DFT results

With rMS-RPBEl, we obtain for Cr1 Ni3 P3 Pd2 (No. 38) (remark: another spin order may be lower) a total magnetic moment of 1.83 μB per formula unit.
With HSE06 hybrid DFT, we obtain for FrMgF3 (Pm-3m) a net moment of 0.00 μB per formula unit.
Calculations on BaZrS3 (Cmcm) with r2SCAN meta-GGA yield a net moment of 0.00 μB per formula unit.
Calculations on manganous sulfide (MnS) (No. 119) with AM05 yield a net magnetic moment per formula unit of 0.00 μB.
With r2SCAN meta-GGA, we obtain for Nb1 Rh2 (No. 65) a total magnetic moment per formula unit of 0.00 μB.
With DFT (PBE), we obtain for PrRe2Si2 (Imma) (remark: 4f moments left out) a total magnetic moment of 0.00 μB/formula unit.
With r2SCAN+rVV10, we obtain for Cu1 Hf1 O5 Sn1 (No. 1) a magnetic moment per formula unit of 0.00 μB.
With r2SCAN+rVV10, we obtain for Ag2ZnI4 (Pmn21) a total magnetic moment per formula unit of 0.00 μB.